First-principles data

compound & space group & functional & result \\
\hline
BiAlO3 & P4mm & OFR2 & unit-cell volume 58.66 Å³; number of formula units Z 1 \\
ordered In$_{0.5}$Ga$_{0.5}$N & P3m1 & PET-OMat-S (machine-learned potential) & cell volume (4 atoms) 55.62 Å³ \\
Hg$_4$STe$_5$Zn$_2$ & P3m1 & r²SCAN & cell volume (12 atoms) 377.6 Å³ \\
Ge$_3$SeSnTe$_3$ & R3m & DFT-LDA & cell volume (hexagonal axes) 620.3 Å³; number of formula units Z 3; volume per atom 25.84 Å³ \\
Cs2NbBr2I4 & C2/m & GGA-PBEsol & volume of the conventional unit cell 695.2 Å³; number of formula units Z 2; volume per atom 38.62 Å³ \\
FeMnNi$_6$ & Fm$\bar{3}$m & GGA-PBE & cell volume (Z = 4) 360.1 Å³; volume per atom 11.25 Å³ \\
BaH$_2$Mg$_2$Pb & P$\bar{3}$m1 & r²SCAN & unit cell volume (Z = 1) 142.6 Å³ \\
Li$_3$MoO$_4$ & Pc & r2SCAN+U & unit-cell volume 147.0 Å³; number of atoms in the cell 16 \\